DFT (PBEsol) predicts that monoclinic PtNi3GeSi3 (Pm, no. 6) has a unit cell volume of 103.5 Å³ and a number of atoms in the cell of 8.
r2SCAN meta-GGA gives Lu3MgAu2In3 (P-62m) a unit cell volume (9 atoms) of 200.1 Å³.
r2SCAN meta-GGA gives t-HfO2 a unit cell volume (6 atoms) of 65.56 Å³ and a volume per atom of 10.93 Å³.
r2SCAN meta-GGA gives hexagonal HfCuGe (P-62m, no. 189) a unit cell volume (9 atoms) of 142.3 Å³ and a volume per atom of 15.81 Å³.